MgCu8Sn3 in P3m1 was studied in r²SCAN, where its DOS at E_F equals 0.27 per eV per atom.
Within r2SCAN + SOC, KBa4Sb3O in I4/mcm, #140 (remark: The undoped crystal's own electrons and holes change the coefficient by 10 μV/K or more up to 10¹⁸ per cm³ at 900 K, and the second set's often at heavier doping and lower temperature too. Those values hang on the gap, and on giving electrons and holes the same relaxation time. r2SCAN usually makes a gap too narrow. HSE06 gives these bands a gap of 1.59 eV) is found to have an intrinsic Seebeck coefficient at 600 K of -769 μV/K and an intrinsic Seebeck coefficient at 900 K of -566 μV/K.
Within r²SCAN, ScMg2Au4Zn in R-3m, #166 is found to have a Drude plasma frequency of 5.80 eV, a r.m.s. Fermi speed of 7.40 ×10⁵ m/s, a figure of merit ρ_0λ of 11.6 ×10⁻¹⁶ Ω m², a ħω_p,min of 5.73 eV, a largest principal value of ω_p of 5.93 eV and a product of resistivity and electron mean free path along the most favourable axis of 11.5 ×10⁻¹⁶ Ω m².
Within r²SCAN, Cu2Au6In in C2/m is found to have an unscreened Drude ħω_p of 7.45 eV, a minimum unscreened ħω_p over polarizations of 6.88 eV, a −ε′/ε″ (633 nm) of 2.1, a total solar absorptance of an opaque surface of 22 %, a visible light transmission (VLT) through a 10 nm film of 44 % and a hyperbolic spectral bandwidth Δ(ħω) of 0.00 eV.
Within r2SCAN+rVV10 shifted to the HSE06 gap, Cm4Po3S4 in C2/m, #12 is found to have a direct absorption edge (α = 10 μm⁻¹) of 1.83 eV and an ideal solar cell efficiency η (thickness L = 0.5 μm, direct absorption) of 28.7 %.
Na6PbI8 in Fm-3m, #225 was studied in r2SCAN+rVV10, where its dE_g/dP equals -83.6 meV/GPa, its theoretical hydrostatic deformation potential of the gap (dE_g/dlnV) equals 1.38 eV, its theoretical dE_g^dir/d ln V equals 0.65 eV and its bulk modulus equals 16.5 GPa.
Within r²SCAN, Y2RuZn3 in R-3m, #166 is found to have a Drude plasma frequency of 4.52 eV, a r.m.s. Fermi speed of 5.25 ×10⁵ m/s, a figure of merit ρ_0λ of 13.0 ×10⁻¹⁶ Ω m², a ħω_p,min of 3.90 eV, a largest principal value of ω_p of 4.80 eV and a product of resistivity and electron mean free path along the most favourable axis of 11.6 ×10⁻¹⁶ Ω m².
SrB2Se4 in P2_1/c, #14 was studied in r²SCAN, where its DOS effective mass m_d* of the conduction band equals 3.4 m0, its electron effective density of states (Nc) at 300 K equals 1.6e+20 per cm³, its spacing of the two lowest CBs equals 0.00 eV, its valence-band hole effective mass equals 1.4 m0, its m*_DOS,h equals 2.3 m0 and its effective density of states at the valence band edge at 300 K equals 8.7e+19 per cm³.
Within r²SCAN, Ba2CaAu4Sn3 in P-4m2 is found to have a Ba 5d projected DOS at the Fermi level (states/eV per Ba atom) of 0.49, a Ca 3d projected DOS at the Fermi level (states/eV per Ca atom) of 0.28, an Au 5d projected DOS at the Fermi level (states/eV per Au atom) of 0.080, a Sn 5s projected DOS at the Fermi level (states/eV per Sn atom) of 0.033 and a Sn 5p projected DOS at the Fermi level (states/eV per Sn atom) of 0.50.
La2FeAlO6 in C2/m, #12 (+2% biaxial strain in the (001) plane) was studied in optB88-vdW, where its largest local magnetic moment (spin contribution) equals 3.920 Bohr magnetons.
Within r2SCAN+rVV10, TlCrGeSe3 in P2_1/m, #11 is found to have a magnitude of the spin contribution to the chromium magnetic moment in the presence of SOC of 2.91 Bohr magnetons and a total spin magnetic moment with spin-orbit coupling of 3.00 μB per formula unit.
Within r²SCAN, Nb5N6 in P6_3/mcm, #193 is found to have a phonon energy ħω below which 50% of the resistivity ρ(77 K) arises of 18 meV.